Computed values

Si on La's site next to Sr on La's site in hexagonal La2O3 (space group P-3m1) was studied in PBE0, where its association energy (Si(La)^+ + Sr(La)^0 ⇌ (Si(La)-Sr(La))^+, > 0 is attractive) equals 0.58 eV, its association energy (Si(La)^+ + Sr(La)^- ⇌ (Si(La)-Sr(La))^0, > 0 is attractive) equals 0.31 eV and its association energy (Si(La)^- + Sr(La)^- ⇌ (Si(La)-Sr(La))^2-, > 0 is attractive) equals 0.03 eV.
A magnesium divacancy (VMg–VMg) in B1 magnesium oxide was studied in HSE06 (remark: the host may rearrange around v_Mg–v_Mg(+1); a lower state of v_Mg–v_Mg(+1) may be missing), where its association energy (V(Mg)^0 + V(Mg)^+ ⇌ (V(Mg)-V(Mg))^+, > 0 is attractive) equals 1.27 eV.
Within r²SCAN, a defect pair of a phosphorus dopant on a silicon site and a phosphorus dopant on a silicon site (PSi–PSi) in HfSiO4 (hafnium silicate) (space group I4_1/amd, No. 141) (remark: some electrons of P_Si–P_Si(-4) may be the host's own; P_Si–P_Si(-4) may not be converged; some electrons of P_Si(-3) may be the host's own) is found to have an association energy (P(Si)^3- + P(Si)^- ⇌ (P(Si)-P(Si))^4-, > 0 is attractive) of -0.19 eV.
Within r²SCAN, a defect pair of a sulfur vacancy and a chlorine dopant on a sulfur site (VS–ClS) in 2H-molybdenum disulfide (space group P6_3/mmc, No. 194) is found to have an association energy (Cl(S)^+ + V(S)^- ⇌ (Cl(S)-V(S))^0, > 0 is attractive) of 0.53 eV and an association energy (Cl(S)^0 + V(S)^- ⇌ (Cl(S)-V(S))^-, > 0 is attractive) of 0.49 eV.
Within HSE06, a defect pair of a silicon dopant on a gallium site and a nitrogen dopant on an arsenic site (SiGa–NAs) in zinc-blende gallium arsenide (space group F-43m, No. 216) is found to have an association energy (Fermi level at the valence band maximum, > 0 is attractive) of -0.10 eV, an association energy (Fermi level in the middle of the gap, > 0 is attractive) of -0.10 eV, an association energy (Fermi level at the conduction band minimum, > 0 is attractive) of 0.24 eV and an association energy (neutral defects, > 0 is attractive) of -0.02 eV.
Within HSE06, a defect pair of an indium vacancy and zinc on the gallium site (VIn–ZnGa) in InGaZnO4 (IGZO) (space group P2/m, No. 10) (ordered alloy) (remark: Zn_Ga–v_In(+1) can rearrange into a lower defect; the host may rearrange around Zn_Ga–v_In(+1); a lower state of Zn_Ga–v_In(+1) may be missing; Zn_Ga–v_In can rearrange into a lower defect; the host may rearrange around v_In(0)) is found to have an association energy (Fermi level at the valence band maximum, > 0 is attractive) of 1.10 eV.
Within HSE06, a defect pair of a germanium vacancy and a silicon dopant on a germanium site (VGe–SiGe) in rutile germanium dioxide (space group P4_2/mnm, No. 136) (remark: Si_Ge–v_Ge can rearrange into a lower defect; v_Ge can rearrange into a lower defect) is found to have an association energy (Si(Ge)^0 + V(Ge)^2- ⇌ (Si(Ge)-V(Ge))^2-, > 0 is attractive) of 0.19 eV and an association energy (Si(Ge)^0 + V(Ge)^3- ⇌ (Si(Ge)-V(Ge))^3-, > 0 is attractive) of 0.31 eV.
A defect pair of a silicon dopant on a zinc site and a copper dopant on a zinc site (SiZn–CuZn) in wurtzite zinc oxide (space group P6_3mc, No. 186) was studied in HSE06, where its association energy (Cu(Zn)^0 + Si(Zn)^2+ ⇌ (Cu(Zn)-Si(Zn))^2+, > 0 is attractive) equals 0.22 eV and its association energy (Cu(Zn)^0 + Si(Zn)^2+ + e⁻ ⇌ (Cu(Zn)-Si(Zn))^+, > 0 is attractive) equals 0.97 eV.
Within PBE0, a defect pair of a sulfur dopant on an oxygen site and a gallium dopant on a silicon site (SO–GaSi) in quartz (silica) (space group P3_221, No. 154) is found to have an association energy (Ga(Si)^+ + S(O)^+ ⇌ (Ga(Si)-S(O))^2+, > 0 is attractive) of 4.01 eV, an association energy (Ga(Si)^0 + S(O)^+ ⇌ (Ga(Si)-S(O))^+, > 0 is attractive) of 2.80 eV, an association energy (Ga(Si)^- + S(O)^+ ⇌ (Ga(Si)-S(O))^0, > 0 is attractive) of 2.03 eV and an association energy (Ga(Si)^- + S(O)^0 ⇌ (Ga(Si)-S(O))^-, > 0 is attractive) of 0.72 eV.
Within HSE06, a defect pair of a sodium interstitial and a substitutional gold dopant (Na(i)–Au(Si)) in silicon-I is found to have an association energy (Au(Si)^0 + Na(i)^+ ⇌ (Au(Si)-Na(i))^+, > 0 is attractive) of 0.23 eV, an association energy (Au(Si)^- + Na(i)^+ ⇌ (Au(Si)-Na(i))^0, > 0 is attractive) of 0.64 eV, an association energy (Au(Si)^- + Na(i)^+ + e⁻ ⇌ (Au(Si)-Na(i))^-, > 0 is attractive) of 1.00 eV and an association energy (Au(Si)^- + Na(i)^+ + 2 e⁻ ⇌ (Au(Si)-Na(i))^2-, > 0 is attractive) of 1.01 eV.
Within PBE0, C on Al's site next to C on O's site in alpha-Al2O3 (space group R-3c) (remark: C_Al–C_O(+5) may not be converged; the host may rearrange around C_Al–C_O(+5); C_O(+4) may not be converged; a level of C_Al–C_O may be missing) is found to have an association energy (C(Al)^+ + C(O)^4+ ⇌ (C(Al)-C(O))^5+, > 0 is attractive) of 2.89 eV.
Within PBE0, a defect pair of a silicon dopant on a hafnium site and a calcium dopant on a hafnium site (SiHf–CaHf) in monoclinic hafnium oxide (space group P2_1/c, No. 14) (remark: some electrons of Ca_Hf–Si_Hf(-4) may be the host's own; Ca_Hf–Si_Hf(-4) may not be converged; some electrons of Si_Hf(-2) may be the host's own) is found to have an association energy (Ca(Hf)^2- + Si(Hf)^2- ⇌ (Ca(Hf)-Si(Hf))^4-, > 0 is attractive) of -0.36 eV.
A defect pair of a hydrogen interstitial and an aluminum dopant on a silicon site (H(i)–Al(Si)) in 4H-silicon carbide was studied in r²SCAN, where its association energy (Al(Si)^- + H(i)^+ ⇌ (Al(Si)-H(i))^0, > 0 is attractive) equals 1.23 eV and its association energy (Al(Si)^- + H(i)^- ⇌ (Al(Si)-H(i))^2-, > 0 is attractive) equals -0.39 eV.
Within r²SCAN, Ta on Hf's site next to a vacancy of Zr in HfZrO4 (space group Pc) (an ordered alloy) (remark: Ta_Hf–v_Zr(+1) can rearrange into a lower defect; the host may rearrange around Ta_Hf–v_Zr(+1); Ta_Hf–v_Zr can rearrange into a lower defect; v_Zr(0) can rearrange into a lower defect; the host may rearrange around v_Zr(0); v_Zr can rearrange into a lower defect) is found to have an association energy (Ta(Hf)^+ + V(Zr)^0 ⇌ (Ta(Hf)-V(Zr))^+, > 0 is attractive) of 0.30 eV.
A defect pair of a gallium vacancy and a carbon dopant on a nitrogen site (VGa–CN) in wurtzite gallium nitride was studied in HSE06 (remark: C_N–v_Ga(0) can rearrange into a lower defect; C_N–v_Ga can rearrange into a lower defect), where its association energy (neutral defects, > 0 is attractive) equals 2.85 eV.
In on Sn's site next to Sb on Sn's site in rutile SnO2 (space group P42/mnm) was studied in HSE06, where its association energy (In(Sn)^0 + Sb(Sn)^+ ⇌ (In(Sn)-Sb(Sn))^+, > 0 is attractive) equals 0.26 eV and its association energy (In(Sn)^- + Sb(Sn)^+ ⇌ (In(Sn)-Sb(Sn))^0, > 0 is attractive) equals 0.53 eV.